crystal & space group & method & remark & photon energy at which the direct absorption coefficient reaches 1 μm⁻¹ [eV] & computed offset of the absorption onset above the band gap [eV] & photon energy at which the direct absorption coefficient reaches 10 μm⁻¹ [eV] & direct contribution to the absorption coefficient at 589 nm [per μm] & theoretical maximum power conversion efficiency of a 0.5 μm thick solar cell from direct absorption [%] \\
\hline
Na3Tb2DyS6 & C2/m & r2SCAN shifted to the HSE06 gap & 4f levels left out & 3.97 & 0.79 & 4.03 & 0.00 & 0.0 \\